Crystal	Space group	System	Theory	Remark	Result
ZrO2	Pca21	interstitial O	HSE06	-	(0/-2) defect level above the top of the valence band 2.29 eV; (0/-2) defect level below the bottom of the conduction band 3.22 eV
O1 Zn1	P6$_3$mc	Pm substituting for Zn, 2b site (1/3, 2/3, 0.17)	HSE06	4f levels left out	(+1/0) defect level above the top of the valence band 2.41 eV; (+1/0) defect level below the bottom of the conduction band 0.03 eV
Hf1 O4 Si1	I4$_1$/amd	complex formed by Ti substituting for Hf and N substituting for O	HSE06	N_O–Ti_Hf(+4) may not be converged; the host may rearrange around N_O–Ti_Hf(+4)	(+4/+3) defect level above the top of the valence band 0.86 eV; (+4/+3) defect level below the bottom of the conduction band 6.38 eV
Cd1 Ge2 P4 Zn1	I$\bar{4}$	P vacancy	r2SCAN with HSE06 band edges	-	(+1/0) defect level above the top of the valence band 0.47 eV; (+1/0) defect level below the bottom of the conduction band 1.38 eV; (0/-1) defect level above the top of the valence band 0.75 eV; (0/-1) defect level below the bottom of the conduction band 1.10 eV
O2 Rb1 Y1	R$\bar{3}$m	Y self-interstitial	HSE06	-	(+3/+1) defect level above the top of the valence band 3.79 eV; (+3/+1) defect level below the bottom of the conduction band 1.37 eV
Ge1 O3 Sr1	P$\bar{1}$	H interstitial	DD-RSH-CAM	-	(+1/-1) defect level above the top of the valence band 5.70 eV; (+1/-1) defect level below the bottom of the conduction band 1.74 eV
HfTiO4	P2/c	Nb on Hf's site	DD-RSH-CAM	-	(+1/0) defect level above the top of the valence band 3.63 eV; (+1/0) defect level below the bottom of the conduction band 2.16 eV
As1 P1 Si1 Zn1	Cc	O substituting for As	r2SCAN with HSE06 band edges	-	(+1/-1) defect level above the top of the valence band 1.35 eV; (+1/-1) defect level below the bottom of the conduction band 0.46 eV
2H-WS$_2$	P6$_3$/mmc	C substituting for S	HSE06	further charges may be stable	(0/-1) defect level above the top of the valence band 0.71 eV; (0/-1) defect level below the bottom of the conduction band 0.87 eV
Hf1 O4 Zr1	Pc	complex formed by the Zr vacancy and F substituting for O, ordered alloy structure	PBE0	F_O–v_Zr(+1) can rearrange into a lower defect; the host may rearrange around F_O–v_Zr(+1); the host may rearrange around F_O–v_Zr(0); F_O–v_Zr can rearrange into a lower defect	(+1/0) defect level above the top of the valence band 1.48 eV
Ba1 Cu1 Se3 Y1	Cmcm	Co substituting for Cu	HSE06	-	(+1/0) defect level above the top of the valence band 1.01 eV; (+1/0) defect level below the bottom of the conduction band 0.77 eV
cubic ZnTe	-	complex formed by the Te vacancy and Cl substituting for Te	r2SCAN	the host may rearrange around Cl_Te–v_Te(+1); the host may rearrange around Cl_Te–v_Te(-1)	(+1/-1) defect level above the top of the valence band 1.07 eV